CsNiAs (No. 62), (001) slab by DFT-r2SCAN → surface energy 0.2 J/m²
YAl (No. 221), (100) slab by r²SCAN+rVV10 → surface energy 1.6 J/m²
ordered Ta0.5Nb0.5As0.5P0.5 (No. 44), (100) slab, 6.7 Å film by PET-MAD-S 1.6 (machine-learned potential) → surface energy 2.5 J/m²
Ru2CoPtAl4 (No. 123), (110) slab, 6.3 Å film by DFT-r2SCAN (remark: doubtful: it includes the strain energy of another functional's geometry) → surface energy 2.1 J/m²
rhombohedral Al4C3, (0001) slab by r²SCAN+rVV10 → surface energy 1.4 J/m²
RbPd5Pb3 (No. 123), (001) slab by DFT-r2SCAN → surface energy 0.3 J/m²
LiLu2Pt (No. 225), (110) slab, 4.8 Å film by DFT-PBEsol → surface energy 1.1 J/m²
WC-type NbN (P-6m2), (11-20) surface, 4.4 Å film by DFT-PBEsol → surface energy 3.2 J/m²